DFT results

According to mBEEF, Cd2La2Sb2N (space group I4/mmm) has a cell volume (Z = 2) of 363.0 Å³.